Simulation summary

Calculations on a random alloy of MgSiP0.733As1.267 (I-42d) with HSE06 yield a calculated band gap E_g of 1.83 eV.
Calculations on B2 LaMg with revPBE yield a ΔE_f of -0.12 eV per atom. When LaMg (Pm-3m) is measured, the formation enthalpy is -0.093232 eV/atom (298 K).
Calculations on Hf2ZrTaCo8 (R3m, No. 160) with r2SCAN yield a volume magnetization μ_0M of 0.64 T and a P(E_F) of 33 %.
Calculations on wurtzite zinc(II) sulfide (P6_3mc, No. 186) (-1.2% uniaxial strain along [11-20]) with M06-SX yield a calculated band gap E_g of 3.55 eV. Measurements on unstrained ZnS (2H, P63mc) find a band gap of 3.91 eV (2 K, gap at Gamma).
With r2SCAN, we obtain for TlFe2S3 (P2_1/m, No. 11) a mean Bader effective charge Q_B of Tl of 0.70 e, a mean Bader effective charge Q_B of Fe of 0.99 e and a mean Bader effective charge Q_B of S of -0.90 e.
With r2SCAN+rVV10, we obtain for ICl2 (P1, No. 1) a mean Bader effective charge Q_B of I of 0.77 e and a mean Bader effective charge Q_B of Cl of -0.39 e.
With M05-2X, we obtain for SrGa2SiN4 (I-42m, No. 121) (on the lattice of CaGa2SiN4) a calculated lowest direct band-gap energy E_dir of 6.508 eV.
With HSE06+BSE, we obtain for calcite-type cadmium(II) carbonate (at 1.5 GPa) a lowest direct exciton binding energy of 0.945 eV and an index of refraction n at a wavelength of 589 nm accounting for electron-hole attraction of 1.912. Measurements on CdCO3 (otavite, calcite type, R-3c) at ambient pressure find a refractive index of 1.851 (at 589 nm, in the basal plane).
Calculations on AlB6As7 (R3, No. 146) with GW (G0W0 from HSE06) yield a calculated band gap E_g of 2.05 eV.
With r2SCAN, we obtain for Ca4Mg3Au (P4/mmm, No. 123) a Fermi-level density of states of 0.76 per eV per atom.
Calculations on MgCuSn (F-43m) with r2SCAN yield a λ_dip (reflectance) of 590 nm and a reflectance at the dip of 8 %.
Calculations on a random alloy of Ti0.25Ta0.75Fe2 (P63/mmc) with r2SCAN yield a volume of 13.4 Å3/atom.
With r2SCAN, we obtain for BiIn2SbO8 (Cmmm) a bulk elastic modulus of 172 GPa.
With r2SCAN, we obtain for Zr2Zn2In (P4/mbm, No. 127) an imaginary part of the interband dielectric function at 0.5 eV of 18, an imaginary part of the interband dielectric function at 0.75 eV of 38, an imaginary part of the interband dielectric function at 1 eV of 42, an imaginary part of the interband dielectric function at 1.25 eV of 39, an imaginary part of the interband dielectric function at 1.5 eV of 26 and an imaginary part of the interband dielectric function at 2 eV of 19.
Calculations on KBi2NbO6 (C2/m, No. 12) with HSE06 yield a frequency of the lowest Γ-point optical mode (negative values denote imaginary frequencies) of -44.93 cm⁻¹.
With PBEsol, we obtain for cesium hexaiodotellurate (Cs2TeI6) (Fm-3m, No. 225) (remark: without LO-TO splitting) a maximum zone-center phonon frequency (no LO-TO splitting) of 162 cm⁻¹.